Calculated properties

CoGeMn in P4/nmm, tetragonal by r2SCAN → average Bader volume of Mn 12.3 Å³, average Bader volume of Co 11.6 Å³, average Bader volume of Ge 17.3 Å³